Computed values

crystal & space group & method & result \\
\hline
Ir7Rh & Fm-3m & GFN1-xTB (tight binding) & volume of the unit cell 482.1 Å³; number of formula units Z 4 \\
AlIn3Te4 & Pm-3m & HSE06 & conventional cell volume (8 atoms) 229.4 Å³ \\
BeRbSb & Cmce, no. 64 & r2SCAN & unit cell volume 844.1 Å³; number of formula units Z 8 \\
BaCu4S3 & Cmcm & r2SCAN & unit-cell volume (32 atoms) 579.5 Å³ \\
TiHfLaKO$_6$ & F$\bar{4}$3m, no. 216 & PBEsol & unit-cell volume 507.1 Å³; number of atoms in the cell 40 \\
SnNiLa & C2/m, no. 12 & r2SCAN & unit cell volume 280.6 Å³; number of formula units Z 4 \\
SnIrSc & F$\bar{4}$3m, no. 216 & PET-OMAD-S (machine-learned potential) & unit cell volume 249.5 Å³; number of atoms in the cell 12; volume per atom 20.79 Å³ \\
YLiS$_2$ & R$\bar{3}$m, no. 166 & HSE06 & conventional cell volume (hexagonal axes, Z = 3) 243.0 Å³; volume per atom 20.25 Å³ \\